crystal; space group; case; theory; remark; result
Na3DyI6; #5; -; hybrid DFT (HSE06); 4f levels left out; computed bandgap 4.30 eV
BiCuSnS4; #74; T = 300 K; DFT (r2SCAN); -; "frequency at 50% cumulative lattice thermal conductivity 28 1/cm; frequency at 90% cumulative lattice thermal conductivity 99 1/cm"